Computed values

When interfacial As-site Bi in the Al0.5Ga0.5As/GaAs(001) heterostructure (1.56×10¹⁴ per cm²) is calculated with HSE06, the energy difference ΔE (As site in the bulk-like region of GaAs minus main interfacial site) is 0.00 eV, the E(As site, GaAs atomic layer 3) − E(main interface site) is 0.00 eV, the ΔE vs. main interface site (As site, GaAs atomic layer 1) is 0.08 eV and the energy difference ΔE (As site in the bulk-like region of Al0.5Ga0.5As minus main interfacial site) is 0.16 eV.
We ran r2SCAN on Sr2ZrPd3As4 (P-4m2) and found that its maximum ρλ over the transport axes is 319 ×10⁻¹⁶ Ω m².
We ran r2SCAN+U on Cr2(SO4)3 (chromium(III) sulfate) (R-3) and found that its principal EFG component V_zz at the S site is 1.41 ×10²¹ V/m², its asymmetry parameter of the electric field gradient at S is 0.39, its modulus of the sulfur nuclear quadrupole coupling e²Qq/h is 2.36 MHz and its highest-frequency S NQR line is 1.21 MHz.
We ran r2SCAN on MnGeO (Cm) and found that its electron occupation of the 3d subshell per manganese atom is 5.3, its centre of gravity of the occupied Mn 3d states with respect to the Fermi energy is -3.11 eV, its electron occupation of the 4s subshell per germanium atom is 1.5, its centre of gravity of the occupied Ge 4s states with respect to the Fermi energy is -8.14 eV, its electron occupation of the 4p subshell per germanium atom is 2.5 and its centre of gravity of the occupied Ge 4p states with respect to the Fermi energy is -3.53 eV.
When TiZr2Si2 (P4/mbm) is calculated with PET-MAD-S 1.6 (machine-learned potential), the softest optical mode frequency at q = 0 (negative if unstable) is 139.2 1/cm.
When a (001)-oriented surface of C6H4Cl2CuN2S (P21/m) (terminated by 2 H, with a half-occupied layer of C and C2H2 beneath, from the bulk band edges) is calculated with HSE06, the surface EA is 3.2 eV.
We ran r2SCAN on V4GaGeN2 (P-6m2) and found that its modulus of the germanium nuclear quadrupole coupling e²Qq/h is 90.0 MHz, its highest-frequency Ge NQR line is 15.0 MHz, its principal EFG component V_zz at the N site is 0.14 ×10²¹ V/m², its asymmetry parameter of the electric field gradient at N is 0.00, its modulus of the nitrogen nuclear quadrupole coupling e²Qq/h is 0.067 MHz and its highest-frequency N NQR line is 0.050 MHz.
When CB electrons in Ba2SnSbP (P21/m) is calculated with r2SCAN + SOC (remark: The undoped crystal's own electrons and holes change the coefficient by 10 μV/K or more up to 10¹⁸ per cm³ at 300 K, up to 10¹⁹ at 600 K and up to 10²⁰ at 900 K, and the second set's often at heavier doping and lower temperature too. Those values hang on the gap, and on giving electrons and holes the same relaxation time. r2SCAN usually makes a gap too narrow. HSE06 gives these bands a gap of 0.23 eV), the thermopower S with 1e+18 carriers/cm³ at 900 K is -88 μV/K, the thermopower S with 1e+19 carriers/cm³ at 900 K is -102 μV/K and the thermopower S with 1e+20 carriers/cm³ at 900 K is -131 μV/K.
We ran Boltzmann equation in r2SCAN+rVV10 on Mg2VN3 (Cmc21) and found that its off-diagonal share of the lattice thermal conductivity at room temperature from r2SCAN Boltzmann transport is 1.01 %, its ratio of largest to smallest principal lattice thermal conductivity at room temperature from the phonon Boltzmann equation at the r²SCAN level is 1.24, its lattice thermal conductivity along the least conductive direction at room temperature (BTE, r2SCAN) is 30.82 W/m·K, its mean relative phonon linewidth at room temperature (BTE, r2SCAN) is 0.81 % and its average lattice thermal conductivity at room temperature from the Boltzmann transport equation with r2SCAN is 35.18 W/m·K.
We ran r2SCAN on MoCo2Ni (I4/mmm) and found that its elastic constant C11 is 385 GPa, its elastic constant C12 is 70.8 GPa, its elastic constant C13 is 205 GPa, its elastic constant C33 is 262 GPa, its elastic constant C44 is 164 GPa and its elastic constant C66 is 35.3 GPa.
When HfMnIr2 (Fm-3m) is calculated with HSE03, the bulk elastic modulus is 216 GPa.
When Ca3Fe2O6 (I4/mmm) is calculated with r2SCAN+U, the magnetization M is 0.0 μB/atom.
When Mo4S2Te5Se (Pm) is calculated with SCAN+rVV10, the E_form is -0.5 eV atom⁻¹.
When V2MoB4 (Immm) is calculated with r2SCAN, the principal EFG component V_zz at the V site is -0.94 ×10²¹ V/m², the asymmetry parameter of the electric field gradient at V is 0.08, the modulus of the vanadium nuclear quadrupole coupling e²Qq/h is 1.19 MHz, the highest-frequency V NQR line is 0.254 MHz, the principal EFG component V_zz at the Mo site is 4.60 ×10²¹ V/m² and the asymmetry parameter of the electric field gradient at Mo is 0.50.
When Y3MnGaS7 (P63) is calculated with r2SCAN, the phonon contribution to the Helmholtz free energy (T = 50 K) is 37 meV per atom, the phonon contribution to the Helmholtz free energy (T = 100 K) is 34 meV per atom, the phonon contribution to the Helmholtz free energy (T = 200 K) is 18 meV per atom, the phonon contribution to the Helmholtz free energy (T = 298 K) is -8 meV per atom, the phonon contribution to the Helmholtz free energy (T = 600 K) is -129 meV per atom and the phonon contribution to the Helmholtz free energy (T = 1000 K) is -349 meV per atom.
We ran PBEsol on Zn-site Cd in Ir3Zn (I4/mmm) (1 in 8) and found that its substitutional energy is 1.3 eV.
We ran r2SCAN on BaRhCuZn (R3m) and found that its TCR at room temperature is 0.34 % per K, its ρ(77 K) is 4.4 μΩ cm, its resistivity of a 8 nm nanowire along the most favorable of the three axes at room temperature is 27 μΩ cm, its current-weighted MFP at room temperature is 7.4 nm, its τ_Drude (300 K) is 12 fs and its κ_e (Wiedemann–Franz, 300 K) is 35 W/m·K.
We ran r2SCAN+rVV10 with HSE06 band edges on Mg-site vanadium in MgCdTe2 (I-42d) (in the growth that favours it most) and found that its defect formation energy ΔH_D,q (q = +3, E_F = E_V) is 0.87 eV, its defect formation energy ΔH_D,q (q = +2, E_F = E_V) is 0.27 eV, its defect formation energy ΔH_D,q (q = +1, E_F = E_V) is 0.00 eV, its defect formation energy ΔH_D,q (q = 0, E_F = E_V) is 1.13 eV and its defect formation energy ΔH_D,q (q = -1, E_F = E_V) is 3.71 eV.
We ran r2SCAN on Nb5Mn3 (P4/mmm) and found that its Drude plasma energy ħΩ_p is 4.77 eV, its RMS Fermi velocity is 5.49 ×10⁵ m/s, its product of resistivity and mean free path is 12.7 ×10⁻¹⁶ Ω m², its smallest principal plasma frequency is 3.60 eV, its largest principal value of ω_p is 5.26 eV and its resistivity–mean free path product along the best axis is 10.7 ×10⁻¹⁶ Ω m².
When TaNb (P21/m) is calculated with r2SCAN, the N(E_F) with SOC is 1.30 per eV per atom and the binding energy per atom relative to free atoms (SOC included) is 6.94 eV atom⁻¹.
We ran r2SCAN on the 193Ir nuclear gamma resonance (NGR) spectrum of Ca2IrPd3Sn4 (P-4m2) and found that its Ir Mössbauer shift δ (w.r.t. Ir metal) is -0.48 mm/s.
We ran r2SCAN+rVV10 on Fm-3m NaCl(100) on I-42d CuGaS2(110), fit 2 and found that its W_sep is 0.318 J/m2, its shortest interatomic distance across the interface is 2.44 Å and its interface dipole potential step ΔV is -1.35 eV.
When BaMg2Cu (R3m) is calculated with PBEsol, the electron-phonon resistivity at 300 K is 30 μΩ cm.
We ran r2SCAN on PbCeV2O8 (I-4m2) and found that its average Pb Bader charge is 1.58 e, its average Ce Bader charge is 2.48 e, its average V Bader charge is 2.25 e and its average O Bader charge is -1.07 e.